Calculated properties

## MgSnP2 (space group R3m)
PBE+D3(BJ) results
volume of the unit cell (hexagonal axes): 296.5 Å³
number of formula units Z: 3

## Ti2Ta2N3 (space group Fmmm)
GGA-PBEsol results
volume of the unit cell: 310.1 Å³
number of atoms in the cell: 28

## Gd2Au2Sn (space group P4/mbm)
PBE+U results
volume of the unit cell (10 atoms): 246.0 Å³

## Nb5Bi (space group Cmmm)
GGA-PBEsol results
volume of the unit cell (Z = 2): 221.4 Å³

## Ti2MnF9 (space group P-3m1)
CHGNet 0.3.0 (machine-learned potential) results
volume of the unit cell (12 atoms): 191.4 Å³

## CuSn2 (space group Pnma)
r²SCAN results
volume of the unit cell (12 atoms): 256.4 Å³
volume per atom: 21.37 Å³

## Ag2GeSTe2 (space group Cmc21)
LAK results
volume of the unit cell (Z = 4): 721.7 Å³
volume per atom: 30.07 Å³

## WNb2 (space group Fmmm)
SevenNet-0 (machine-learned potential) results
volume of the unit cell (Z = 4): 212.6 Å³

## SbAl3N2P2 (space group P3m1)
GGA-PBEsol results
volume of the unit cell: 123.6 Å³
number of atoms in the cell: 8

## K2InGaS4 (space group I-4)
optB88-vdW results
volume of the unit cell: 434.3 Å³
number of formula units Z: 2

## Li2CsCl3 (space group Immm)
r²SCAN+SOC results
volume of the unit cell: 291.9 Å³
number of atoms in the cell: 12
volume per atom: 24.32 Å³

## Li2O (lithia) (space group Pn-3m)
DFT-LDA results
volume of the unit cell: 70.44 Å³
number of formula units Z: 2
volume per atom: 11.74 Å³

## Rb2Mo3O10 (dirubidium trimolybdate) (space group Pnma)
r²SCAN results
volume of the unit cell: 951.6 Å³
number of formula units Z: 4

## Cs2AuPCl6 (space group P4/mmm)
PET-MAD-S 1.6 (machine-learned potential) results
volume of the unit cell: 278.0 Å³
number of atoms in the cell: 10

## Ti2MoRu4Ag (space group P4/mmm)
MS-PBEl results
volume of the unit cell: 118.2 Å³
number of atoms in the cell: 8

## BaV4O9 (space group P2/c)
r²SCAN+U results
volume of the unit cell: 336.6 Å³
number of formula units Z: 2

## KNiO2 (space group P41212)
r²SCAN+U results
volume of the unit cell (16 atoms): 243.5 Å³

## SrNdAgSe2S (space group Cmcm)
r²SCAN+rVV10 results
volume of the unit cell: 606.2 Å³
number of formula units Z: 4

## In4B4As3P5 (space group Pmm2)
PET-MAD-S 1.6 (machine-learned potential) results
volume of the unit cell (16 atoms): 298.7 Å³

## Tl3CrMoCl9 (space group R3m)
r²SCAN results
volume of the unit cell (hexagonal axes): 1114 Å³
number of formula units Z: 3

## Fe2RuPdP4 (space group Pm)
r²SCAN+rVV10 results
volume of the unit cell: 100.5 Å³
number of formula units Z: 1

## BaPtCd (space group F-43m)
r²SCAN+rVV10 results
volume of the unit cell (12 atoms): 357.8 Å³

## KV5Te8 (space group C2/m)
r²SCAN+rVV10 results
volume of the unit cell: 738.4 Å³
number of atoms in the cell: 28
volume per atom: 26.37 Å³

## KTaN2 (space group I-42d)
PET-MAD-S 1.6 (machine-learned potential) results
volume of the unit cell: 295.6 Å³
number of atoms in the cell: 16